formula; space group; theory; remark; magnetic moment per formula unit [μB]
CdIn4Sn; No. 65; r2SCAN meta-GGA; -; 0.00
Ni2IrSi; No. 140; r2SCAN meta-GGA; -; 0.00
Zn2CoO4; No. 91; r²SCAN+U; -; 0.00
LuScFe4O8; C2/m; r2SCAN meta-GGA; not the ground state; 18.00
WRe2S4Se2; No. 187; rev-vdW-DF2; "doubtful; another spin order may be lower"; 0.76
Fe5Ge3; I4/mcm; WC; another spin order may be lower; 9.88
Sr2MnVO6; No. 12; r2SCAN meta-GGA; -; 0.00
FeCoPtNi5; No. 25; HSE06 hybrid DFT; another spin order may be lower; 9.79
LuSbSe3; No. 15; r²SCAN+rVV10; -; 0.00
Eu2SiN2O2; No. 164; HSE06 hybrid DFT; another spin order may be lower; 12.00
CuZnP2O7; No. 5; AK13; other calculations of this phase find no net moment; 1.00
Cs2PtGe2; No. 2; r²SCAN+rVV10; -; 0.00
MgMoF6; No. 225; r2SCAN meta-GGA; another spin order may be lower; 2.0
ScNbSe2; No. 187; r2SCAN meta-GGA; -; 0.00
copper metagermanate; No. 12; r²SCAN+U; -; 0.00
Fe6InGe; No. 123; r2SCAN meta-GGA; another spin order may be lower; 15.30